r²SCAN+U gives monoclinic Br6InK2Np (space group P21/c) a theoretical Eg of 2.6 eV.
r²SCAN+rVV10 predicts that monoclinic O5Pb3Ti (space group P21) has a volumetric mass density of 8.02 g/cm^3, a decomposition energy (negative if stable) of 47 meV/atom and an energy of cohesion of 5.13 eV atom⁻¹.
Experiment gives HfO3Pb (orthorhombic perovskite, Pbam) a bulk modulus of 142 GPa. r2SCAN predicts that cubic HfO3Pb has a bulk modulus B of 179 GPa.
r2SCAN gives rhombohedral Be2EuF8K2 (space group R-3m) an average volume per atom of 13 A^3/atom.
r²SCAN with HSE06's shift gives a-In-Sn-Ga-O (cation ratio In:Sn:Ga = 58:30:12) (remark: a learned potential made the glass) a refractive index at 633 nm of 2.101.
r²SCAN with spin–orbit coupling gives orthorhombic C17H12Mn2O5 (space group Pmn21) a spin splitting ΔEVB of 0.00 meV and an energy separation of the spin-split conduction bands of 0.00 meV.
r²SCAN+rVV10 predicts that cubic CsHgF3(110) on top of chalcopyrite AgGaTe2(101) has a work of separation per unit area of 0.85 J/m², a shortest film–substrate distance of 1.83 Å and an interface dipole potential step ΔV of 0.43 eV.
r²SCAN+U predicts that orthorhombic CoGeMgO4 (space group Imma) has a hull distance of 38 meV/atom and a volumetric mass density of 4.98 g/cm^3.
r²SCAN+rVV10 shifted to the HSE06 gap predicts that orthorhombic AsBaCsS4 (space group Pnma) has a photon energy at which the direct absorption coefficient reaches 1 μm⁻¹ of 3.17 eV, a theoretical onset–gap separation (E_onset − E_gap) of 0.42 eV, a photon energy at which the direct absorption coefficient reaches 10 μm⁻¹ of 4.00 eV, an α_direct at λ = 589 nm of 0.00 per μm and a maximum theoretical PV efficiency for a 0.5-micrometer-thick absorber (direct absorption only) of 3.2 %.
HSE06 gives Tl2BaBe2F8 (space group R-3m) a theoretical lowest direct bandgap of 6.22 eV, a theoretical band gap with SOC of 5.80 eV and a theoretical minimum vertical band gap in the presence of SOC of 5.92 eV.
r2SCAN predicts that hexagonal IrNi (space group P-6m2) has a Fermi-level density of states of 1.16 per eV per atom.
r2SCAN predicts that orthorhombic AuCaSi3Sr (space group Fmmm) has a main component Vzz of the EFG tensor at Sr of -0.66 ×10²¹ V/m², an asymmetry parameter η of the Sr EFG tensor of 0.01, a Sr quadrupolar coupling constant CQ (absolute value) of 4.84 MHz, a maximum strontium nuclear quadrupole resonance (NQR) frequency of 0.807 MHz, a main component Vzz of the EFG tensor at Ca of 0.48 ×10²¹ V/m² and an asymmetry parameter η of the Ca EFG tensor of 0.99.
r²SCAN+rVV10 predicts that monoclinic C2H3KN4O4 (space group P21/c) has a hull distance of 574 meV/atom, an energy of cohesion of 4.25 eV atom⁻¹ and a volumetric mass density of 2.08 g/cm^3.
r2SCAN gives monoclinic Mg6Pt5Zn (space group P2/m) a Fermi-level density of states of 0.27 per eV per atom.
r2SCAN gives hexagonal AlBe3Ta2 (space group P63/mmc) a mean Bader atomic volume of tantalum of 17.8 Å³, a mean Bader atomic volume of beryllium of 7.5 Å³ and a mean Bader atomic volume of aluminum of 16.8 Å³.
r²SCAN+rVV10 gives orthorhombic AlRb3Sb2 (space group Ibam) an effective mass of electrons of 0.19 m_0.
revTPSS gives cubic Hf4N (space group Pm-3m) (uniaxially strained by -0.75% along [001]) an average volume per atom of 18 A^3/atom.
r2SCAN predicts that the Zr–Ga complex (Zr_Al–Ga_Al) in corundum (Al2O3) has a metastable (+1/0) CTL above the VBM of 5.40 eV and a metastable (0/-1) CTL above the VBM of 5.14 eV.
r²SCAN+U gives tetragonal CrMn2O6 (space group P42/mnm) a G of 125 GPa and a Young's modulus of 321 GPa.
r2SCAN gives tetragonal Ca2Cu4Ge3Zn (space group P-4m2) a real part ε1 of the complex permittivity for 633 nm light of -9.2 and an imaginary part of the dielectric function at 633 nm of 11.
PBEsol gives SrMoF6 (space group I4/m) (+2% uniaxial strain along [110]) a lowest zone-centre optic mode frequency (negative when imaginary) of 24.87 cm-1.
r2SCAN gives trigonal C2Ga2NbTi3 (space group P3m1) a worst-axis ρ0λ of 36.8 ×10⁻¹⁶ Ω m².
r2SCAN predicts that hexagonal IrSc6Se2 (space group P-62m) has a wavelength of the dip in reflectivity of 440 nm and a reflectance at the dip of 35 %.
rigid-ion Morse (force field) gives monoclinic GeO7Sc2Si (space group Cm) a bulk modulus B of 161 GPa.
r2SCAN predicts that tetragonal HfMoZr (space group I4mm) has a Fermi-level density of states of 1.08 per eV per atom.
r²SCAN with HSE06 band edges gives Sb-site Zr in monoclinic O12S3Sb2 (space group P21/c) (crystallographic site 4e, x/a = 0.12, y/b = 0.2, z/c = 0.44) a zero-phonon transition energy for hole capture by the q = 0 defect of 4.16 eV, a relaxation energy for hole capture in charge state 0 of 1.17 eV, a mean energy of the phonons coupled to hole capture by a centre of charge 0 of 90 meV, an emission peak energy for radiative hole capture in charge state 0 of 3.00 eV and a free-to-bound emission linewidth at room temperature (hole capture in charge state 0) of 0.79 eV.
r2SCAN predicts that the (010) facet of monoclinic FO3STb (space group P21/m) (remark: 4f levels left out) has a surface IP of 6.4 eV.
r2SCAN predicts that Sc2Hf (space group Cm) has an average volume per atom of 24 A^3/atom.
r2SCAN gives tetragonal CuSi2Zr (space group P4/nmm) a theoretical Eg of 0.0 eV.
r²SCAN+rVV10 gives a-SnInWOx (Sn:In:W = 47:44:9) (remark: a learned potential made the glass) an ion-clamped dielectric constant of 4.34 and an ε(0) of 17.2.
r2SCAN gives hexagonal N3Sr3V (space group P63/m) an average partial charge on strontium by Bader partitioning of 1.42 e, an average partial charge on vanadium by Bader partitioning of 1.08 e and an average partial charge on nitrogen by Bader partitioning of -1.78 e.
r2SCAN predicts that monoclinic Hf3Pd2Pt (space group P21/m) has a Drude plasma energy ħΩ_p of 2.60 eV, a root-mean-square Fermi velocity of 2.77 ×10⁵ m/s, a product of resistivity and mean free path of 22.4 ×10⁻¹⁶ Ω m², a ħω_p,min of 2.44 eV, a plasma frequency along the direction where it is highest of 2.68 eV and a ρλ product along the best axis of 21.1 ×10⁻¹⁶ Ω m².